* WTe2 in P-6m2, #187, hole transport: r²SCAN + spin-orbit coupling (remark: The undoped crystal's own electrons and holes change the coefficient by 10 μV/K or more up to 10¹⁹ per cm³ at 900 K, and the second set's often at heavier doping and lower temperature too. Those values hang on the gap, and on giving electrons and holes the same relaxation time. r2SCAN usually makes a gap too narrow. HSE06 gives these bands a gap of 0.97 eV) 300 K Seebeck coefficient when doped to 1e+18 carriers per cubic centimeter 465 μV/K, 300 K Seebeck coefficient when doped to 1e+19 carriers per cubic centimeter 274 μV/K, 300 K Seebeck coefficient when doped to 1e+20 carriers per cubic centimeter 110 μV/K, 300 K Seebeck coefficient when doped to 1e+21 carriers per cubic centimeter 28 μV/K
* ZrGeTe in P4/nmm, electrons: r²SCAN + spin-orbit coupling (remark: The undoped crystal's own electrons and holes change the coefficient by 10 μV/K or more up to 10²¹ per cm³ at 300 K, up to 10²¹ at 600 K and up to 10²¹ at 900 K, and the second set's often at heavier doping and lower temperature too. Those values, of which some even have their sign reversed, hang on the overlap, and on giving electrons and holes the same relaxation time. r2SCAN can close a real gap. HSE06 gives these bands no gap) 300 K Seebeck coefficient when doped to 1e+21 carriers per cubic centimeter 2 μV/K
* ZnHfO3 in R-3c, #167, hole transport: r²SCAN + spin-orbit coupling 300 K Seebeck coefficient when doped to 1e+18 carriers per cubic centimeter 650 μV/K, 300 K Seebeck coefficient when doped to 1e+19 carriers per cubic centimeter 452 μV/K, 300 K Seebeck coefficient when doped to 1e+20 carriers per cubic centimeter 256 μV/K, 300 K Seebeck coefficient when doped to 1e+21 carriers per cubic centimeter 94 μV/K
* ZrS2 in R-3m, #166, electrons as charge carriers: HSE06 + spin-orbit coupling 300 K Seebeck coefficient when doped to 1e+18 carriers per cubic centimeter -537 μV/K, 300 K Seebeck coefficient when doped to 1e+19 carriers per cubic centimeter -340 μV/K, 300 K Seebeck coefficient when doped to 1e+20 carriers per cubic centimeter -158 μV/K, 300 K Seebeck coefficient when doped to 1e+21 carriers per cubic centimeter -45 μV/K
* Sr2ScO3F in P4/nmm, electrons: HSE06 + spin-orbit coupling 300 K Seebeck coefficient when doped to 1e+18 carriers per cubic centimeter -395 μV/K, 300 K Seebeck coefficient when doped to 1e+19 carriers per cubic centimeter -205 μV/K, 300 K Seebeck coefficient when doped to 1e+20 carriers per cubic centimeter -67 μV/K
* MoSBr in F-43m, #216, hole transport: r²SCAN + spin-orbit coupling (remark: The undoped crystal's own electrons and holes change the coefficient by 10 μV/K or more up to 10¹⁸ per cm³ at 600 K and up to 10²⁰ at 900 K, and the second set's often at heavier doping and lower temperature too. Those values, of which some even have their sign reversed, hang on the gap, and on giving electrons and holes the same relaxation time. r2SCAN usually makes a gap too narrow. HSE06 gives these bands a gap of 1.72 eV; The holes are so heavy that they may hop rather than move in bands, which the calculation assumes) 300 K Seebeck coefficient when doped to 1e+18 carriers per cubic centimeter 764 μV/K, 300 K Seebeck coefficient when doped to 1e+19 carriers per cubic centimeter 565 μV/K, 300 K Seebeck coefficient when doped to 1e+20 carriers per cubic centimeter 366 μV/K, 300 K Seebeck coefficient when doped to 1e+21 carriers per cubic centimeter 163 μV/K
* ordered MgSiAs1.5P0.5 in C2, #5, electrons as charge carriers: r²SCAN + spin-orbit coupling 300 K Seebeck coefficient when doped to 1e+18 carriers per cubic centimeter -360 μV/K, 300 K Seebeck coefficient when doped to 1e+19 carriers per cubic centimeter -174 μV/K, 300 K Seebeck coefficient when doped to 1e+20 carriers per cubic centimeter -61 μV/K
* Ca2ZnP2 in Cmc21, #36, electrons as charge carriers: r²SCAN + spin-orbit coupling 300 K Seebeck coefficient when doped to 1e+18 carriers per cubic centimeter -417 μV/K, 300 K Seebeck coefficient when doped to 1e+19 carriers per cubic centimeter -225 μV/K, 300 K Seebeck coefficient when doped to 1e+20 carriers per cubic centimeter -76 μV/K, 300 K Seebeck coefficient when doped to 1e+21 carriers per cubic centimeter -43 μV/K
* La4Te3S4 in C2/m, #12, hole transport: HSE06 + spin-orbit coupling 300 K Seebeck coefficient when doped to 1e+18 carriers per cubic centimeter 616 μV/K, 300 K Seebeck coefficient when doped to 1e+19 carriers per cubic centimeter 418 μV/K, 300 K Seebeck coefficient when doped to 1e+20 carriers per cubic centimeter 225 μV/K, 300 K Seebeck coefficient when doped to 1e+21 carriers per cubic centimeter 57 μV/K
* RbAuCl4 in C2/c, #15, hole transport: HSE06 + spin-orbit coupling (remark: The holes are so heavy that they may hop rather than move in bands, which the calculation assumes) 300 K Seebeck coefficient when doped to 1e+18 carriers per cubic centimeter 770 μV/K, 300 K Seebeck coefficient when doped to 1e+19 carriers per cubic centimeter 571 μV/K, 300 K Seebeck coefficient when doped to 1e+20 carriers per cubic centimeter 373 μV/K, 300 K Seebeck coefficient when doped to 1e+21 carriers per cubic centimeter 176 μV/K
* BeCdGe2As4 in I-4, holes: r²SCAN + spin-orbit coupling (remark: The undoped crystal's own electrons and holes change the coefficient by 10 μV/K or more up to 10¹⁸ per cm³ at 600 K and up to 10¹⁹ at 900 K, and the second set's often at heavier doping and lower temperature too. Those values hang on the gap, and on giving electrons and holes the same relaxation time. r2SCAN usually makes a gap too narrow. HSE06 gives these bands a gap of 0.91 eV) 300 K Seebeck coefficient when doped to 1e+18 carriers per cubic centimeter 372 μV/K, 300 K Seebeck coefficient when doped to 1e+19 carriers per cubic centimeter 214 μV/K, 300 K Seebeck coefficient when doped to 1e+20 carriers per cubic centimeter 104 μV/K, 300 K Seebeck coefficient when doped to 1e+21 carriers per cubic centimeter 43 μV/K
* ZnC4O4·2H2O in C2/c, #15, electrons as charge carriers: r²SCAN + spin-orbit coupling (remark: The electrons are so heavy that they may hop rather than move in bands, which the calculation assumes) 300 K Seebeck coefficient when doped to 1e+18 carriers per cubic centimeter -790 μV/K, 300 K Seebeck coefficient when doped to 1e+19 carriers per cubic centimeter -591 μV/K, 300 K Seebeck coefficient when doped to 1e+20 carriers per cubic centimeter -393 μV/K, 300 K Seebeck coefficient when doped to 1e+21 carriers per cubic centimeter -196 μV/K
* CsHoS2 in R-3m, holes: r²SCAN + spin-orbit coupling 300 K Seebeck coefficient when doped to 1e+18 carriers per cubic centimeter 524 μV/K, 300 K Seebeck coefficient when doped to 1e+19 carriers per cubic centimeter 331 μV/K, 300 K Seebeck coefficient when doped to 1e+20 carriers per cubic centimeter 167 μV/K, 300 K Seebeck coefficient when doped to 1e+21 carriers per cubic centimeter 65 μV/K
* Cs2PtF6 in P-3m1, #164, electrons as charge carriers: r²SCAN + spin-orbit coupling (remark: The electrons are so heavy that they may hop rather than move in bands, which the calculation assumes) 300 K Seebeck coefficient when doped to 1e+18 carriers per cubic centimeter -756 μV/K, 300 K Seebeck coefficient when doped to 1e+19 carriers per cubic centimeter -557 μV/K, 300 K Seebeck coefficient when doped to 1e+20 carriers per cubic centimeter -359 μV/K, 300 K Seebeck coefficient when doped to 1e+21 carriers per cubic centimeter -165 μV/K
* Rb3As in P63/mmc, #194, hole transport: r²SCAN + spin-orbit coupling (remark: The undoped crystal's own electrons and holes change the coefficient by 10 μV/K or more up to 10¹⁹ per cm³ at 300 K, up to 10²⁰ at 600 K and up to 10²¹ at 900 K, and the second set's often at heavier doping and lower temperature too. Those values, of which some even have their sign reversed, hang on the gap, and on giving electrons and holes the same relaxation time. r2SCAN usually makes a gap too narrow. HSE06 gives these bands a gap of 0.39 eV) 300 K Seebeck coefficient when doped to 1e+18 carriers per cubic centimeter -109 μV/K, 300 K Seebeck coefficient when doped to 1e+19 carriers per cubic centimeter 458 μV/K, 300 K Seebeck coefficient when doped to 1e+20 carriers per cubic centimeter 310 μV/K, 300 K Seebeck coefficient when doped to 1e+21 carriers per cubic centimeter 134 μV/K
* Ge3Te2Se in P-3m1, #164, hole transport: HSE06 + spin-orbit coupling 300 K Seebeck coefficient when doped to 1e+18 carriers per cubic centimeter 226 μV/K, 300 K Seebeck coefficient when doped to 1e+20 carriers per cubic centimeter 76 μV/K
* HgO in P3221, holes: HSE06 + spin-orbit coupling 300 K Seebeck coefficient when doped to 1e+18 carriers per cubic centimeter 676 μV/K, 300 K Seebeck coefficient when doped to 1e+19 carriers per cubic centimeter 479 μV/K, 300 K Seebeck coefficient when doped to 1e+20 carriers per cubic centimeter 287 μV/K, 300 K Seebeck coefficient when doped to 1e+21 carriers per cubic centimeter 130 μV/K
* Sr7H12Cl2 in P-6, #174, electrons as charge carriers: r²SCAN + spin-orbit coupling 300 K Seebeck coefficient when doped to 1e+18 carriers per cubic centimeter -725 μV/K, 300 K Seebeck coefficient when doped to 1e+19 carriers per cubic centimeter -526 μV/K, 300 K Seebeck coefficient when doped to 1e+20 carriers per cubic centimeter -328 μV/K, 300 K Seebeck coefficient when doped to 1e+21 carriers per cubic centimeter -131 μV/K
* Ag2CdSiS4 in Pmn21, #31, electrons as charge carriers: r²SCAN + spin-orbit coupling 300 K Seebeck coefficient when doped to 1e+18 carriers per cubic centimeter -302 μV/K, 300 K Seebeck coefficient when doped to 1e+19 carriers per cubic centimeter -128 μV/K, 300 K Seebeck coefficient when doped to 1e+20 carriers per cubic centimeter -34 μV/K
* MgZrO3 in R-3, holes: r²SCAN + spin-orbit coupling 300 K Seebeck coefficient when doped to 1e+18 carriers per cubic centimeter 817 μV/K, 300 K Seebeck coefficient when doped to 1e+19 carriers per cubic centimeter 618 μV/K, 300 K Seebeck coefficient when doped to 1e+20 carriers per cubic centimeter 420 μV/K, 300 K Seebeck coefficient when doped to 1e+21 carriers per cubic centimeter 222 μV/K
* B2 ScRh in Pm-3m, #221, hole transport: r²SCAN + spin-orbit coupling (remark: The undoped crystal's own electrons and holes change the coefficient by 10 μV/K or more up to 10²¹ per cm³ at 300 K, up to 10²¹ at 600 K and up to 10²¹ at 900 K, and the second set's often at heavier doping and lower temperature too. Those values, of which some even have their sign reversed, hang on the overlap, and on giving electrons and holes the same relaxation time) 300 K Seebeck coefficient when doped to 1e+18 carriers per cubic centimeter -2 μV/K, 300 K Seebeck coefficient when doped to 1e+19 carriers per cubic centimeter -2 μV/K, 300 K Seebeck coefficient when doped to 1e+20 carriers per cubic centimeter -2 μV/K, 300 K Seebeck coefficient when doped to 1e+21 carriers per cubic centimeter 0 μV/K
* CdSnAsP in Cc, holes: r²SCAN + spin-orbit coupling (remark: The undoped crystal's own electrons and holes change the coefficient by 10 μV/K or more up to 10¹⁸ per cm³ at 600 K and up to 10¹⁹ at 900 K, and the second set's often at heavier doping and lower temperature too. Those values, of which some even have their sign reversed, hang on the gap, and on giving electrons and holes the same relaxation time. r2SCAN usually makes a gap too narrow. HSE06 gives these bands a gap of 0.74 eV) 300 K Seebeck coefficient when doped to 1e+18 carriers per cubic centimeter 392 μV/K, 300 K Seebeck coefficient when doped to 1e+19 carriers per cubic centimeter 226 μV/K, 300 K Seebeck coefficient when doped to 1e+20 carriers per cubic centimeter 115 μV/K, 300 K Seebeck coefficient when doped to 1e+21 carriers per cubic centimeter 45 μV/K
* Mg3Cu2Zn2P4 in P-3m1, electrons: HSE06 + spin-orbit coupling 300 K Seebeck coefficient when doped to 1e+18 carriers per cubic centimeter -95 μV/K, 300 K Seebeck coefficient when doped to 1e+19 carriers per cubic centimeter -272 μV/K, 300 K Seebeck coefficient when doped to 1e+20 carriers per cubic centimeter -117 μV/K, 300 K Seebeck coefficient when doped to 1e+21 carriers per cubic centimeter -26 μV/K
* scheelite-type LaAsO4, hole transport: r²SCAN + spin-orbit coupling (remark: The holes are so heavy that they may hop rather than move in bands, which the calculation assumes) 300 K Seebeck coefficient when doped to 1e+18 carriers per cubic centimeter 808 μV/K, 300 K Seebeck coefficient when doped to 1e+19 carriers per cubic centimeter 610 μV/K, 300 K Seebeck coefficient when doped to 1e+20 carriers per cubic centimeter 412 μV/K, 300 K Seebeck coefficient when doped to 1e+21 carriers per cubic centimeter 222 μV/K